compound; space group; theory; result
AuScSnSe3; Pnma; r2SCAN+rVV10; "electrons per atom (filled shells, Se 4p) 4.6; band centre from the valence band top (filled shells, Se 4p) -3.28 eV"
C₂₀H₂₈Cd₃N₂O₂₀; P1̄; r2SCAN+rVV10; "electrons per atom (filled shells, N 2p) 3.7; band centre from the valence band top (filled shells, N 2p) -5.32 eV; electrons per atom (filled shells, H 1s) 0.5; band centre from the valence band top (filled shells, H 1s) -6.54 eV; electrons per atom (filled shells, Cd 4d) 10; band centre from the valence band top (filled shells, Cd 4d) -6.50 eV"
NaTaN₂ (sodium tantalum nitride); R3̄m; r2SCAN; "electrons per atom (filled shells, Ta 5d) 2.6; band centre from the valence band top (filled shells, Ta 5d) -3.90 eV; electrons per atom (filled shells, N 2p) 4.3; band centre from the valence band top (filled shells, N 2p) -2.74 eV"
Sr-Au-Bi compound Sr₄Au₃Bi; I4/mmm; r2SCAN; "electrons per atom (filled shells, Au 5d) 9.9; band centre from the Fermi level (filled shells, Au 5d) -4.43 eV; electrons per atom (filled shells, Bi 6s) 1.8; band centre from the Fermi level (filled shells, Bi 6s) -10.76 eV; electrons per atom (filled shells, Bi 6p) 4.7; band centre from the Fermi level (filled shells, Bi 6p) -2.00 eV"